When ordered NpAs0.75P0.25 in #229 is calculated with MACE-MPA-0 (machine-learned potential), the bulk modulus B_0 is 99 GPa.

We ran DFT (r2SCAN) on Ta2ScC2 in #15 and found that its formation energy per atom is -0.67 eV atom⁻¹.

We ran r²SCAN+U shifted to the HSE06 gap on manganese orthostannate (Mn2SnO4) in #55 and found that its long-wavelength refractive index is 2.00, its clamped-ion dielectric permittivity ε(∞) is 4.01, its optical constant n at 589 nm is 2.05, its long-wavelength Δn is 0.024, its birefringence at a wavelength of 589 nm is 0.021 and its direct absorption onset at α = 1 μm⁻¹ is 3.31 eV.

When Ga4Ca2Ba in #71 is calculated with DFT (r2SCAN), the volume is 27.7 Å3/atom.

When Fe3Cd in Cmmm is calculated with hybrid DFT (HSE06) (remark: doubtful: a reported test of magnetic order or of stability may not show what is said of it), the total magnetic moment per atom is 2.19 Bohr magnetons per atom.

When Y6PoO12 in #148 is calculated with r²SCAN+rVV10, the total magnetic moment per atom is 0.00 Bohr magnetons per atom.

When Cmcm CaTi2O4(021) on Fm-3m TiC(100) is calculated with r²SCAN+rVV10, the work of separation per unit area is 2.90 J m⁻², the minimum interfacial distance is 2.18 Å and the work function of CaTi2O4 minus that of TiC is -0.74 eV.

We ran r²SCAN+SOC on hole carriers in parkerite-type Bi2Rh3S2 (remark: The undoped crystal's own electrons and holes change the coefficient by 10 μV/K or more up to 10²¹ per cm³ at 300 K, up to 10²¹ at 600 K and up to 10²¹ at 900 K, and the second set's often at heavier doping and lower temperature too. Those values, of which some even have their sign reversed, hang on the overlap, and on giving electrons and holes the same relaxation time. r2SCAN can close a real gap) and found that its maximum PF/τ at 300 K is 0.22 ×10¹⁰ W/(m K² s), its maximum PF/τ at 600 K is 0.15 ×10¹⁰ W/(m K² s) and its maximum PF/τ at 900 K is 0.0066 ×10¹⁰ W/(m K² s).

When Rh2Mg3Ba in #63 is calculated with DFT (r2SCAN), the ε_1 at 633 nm is -6.0 and the imaginary part of the relative permittivity at 633 nm is 19.

We ran DFT (r2SCAN) on Cu8Pt3 in #12 and found that its average QTAIM charge of Pt is -0.66 e and its average QTAIM charge of Cu is 0.25 e.

We ran DFT (r2SCAN) on PtCdCuO4 in #74 and found that its absolute value of the spin moment μ_S at the Cu site (SOC included) is 0.64 Bohr magnetons.

We ran DFT (r2SCAN) on GaMoIr2 in #123 and found that its elastic stiffness C11 is 541 GPa, its elastic stiffness C12 is 127 GPa, its elastic stiffness C13 is 220 GPa, its elastic stiffness C33 is 376 GPa, its elastic stiffness C44 is 151 GPa and its elastic stiffness C66 is 122 GPa.

We ran r²SCAN+rVV10 on HfPbRb2Te4 in #10 and found that its volume is 36.3 Å3/atom.

We ran DFT (r2SCAN) on Zn5Am in #191 and found that its width of the energy range where the principal components of Re ε differ in sign is 0.00 eV and its mean imaginary dielectric constant ε₂ due to interband transitions at wavelengths of 800 to 2500 nm is 44.

When Cd4BeS5 in #82 (at a pressure of 0.5 GPa) is calculated with hybrid DFT (HSE06), the calculated energy band gap is 2.62 eV.

We ran DFT (r2SCAN) on MnLaS3 in #62 and found that its largest magnetic moment from the spin density integrated over an atomic sphere is 3.63 Bohr magnetons and its energy of the most stable non-altermagnetic spin configuration with respect to the most stable altermagnetic one is -45 meV per magnetic atom.

We ran DFT (r2SCAN) on ZnCo4Se8 in F-43m and found that its mean Zn Bader volume is 14.7 Å³, its mean Co Bader volume is 10.3 Å³ and its mean Se Bader volume is 24.2 Å³.

When Sb replacing Sn in ordered CdSn0.5Si0.5As2 in #82 is calculated with hybrid DFT (HSE06), the (0/+) donor level above the valence band is 0.91 eV and the donor ionization energy (0/+) is 0.00 eV.

When Rb2CsAs in #194 is calculated with r²SCAN+rVV10, the volume is 44.0 Å3/atom.

When Au2AgCuPd4 in #123 is calculated with DFT (r2SCAN), the absorptive part of the interband relative permittivity at 0.5 eV is 61, the absorptive part of the interband relative permittivity at 0.75 eV is 34, the absorptive part of the interband relative permittivity at 1 eV is 28, the absorptive part of the interband relative permittivity at 1.25 eV is 24, the absorptive part of the interband relative permittivity at 1.5 eV is 20 and the absorptive part of the interband relative permittivity at 2 eV is 16.

We ran DFT (r2SCAN) on La3PdZn in C2/m and found that its absorptive part of the interband relative permittivity at 0.5 eV is 78, its absorptive part of the interband relative permittivity at 0.75 eV is 55, its absorptive part of the interband relative permittivity at 1 eV is 42, its absorptive part of the interband relative permittivity at 1.25 eV is 37, its absorptive part of the interband relative permittivity at 1.5 eV is 32 and its absorptive part of the interband relative permittivity at 2 eV is 23.

We ran DFT (r2SCAN) on RhGdSr3O6 in #167 and found that its abs(C_Q) for O is 5.06 MHz and its max. NQR freq. (O) is 1.51 MHz.

When a substitutionally disordered alloy of Mg2Ge0.886Si0.114 in #225 is calculated with hybrid DFT (HSE06), the calculated E_g (with SOC) is 0.46 eV, the smallest direct gap among the calculated k-points is 1.83 eV and the calculated band gap bowing parameter is 0.02 eV.

When PtNi2W in #62 is calculated with DFT (r2SCAN), the formation energy per atom is -0.20 eV atom⁻¹.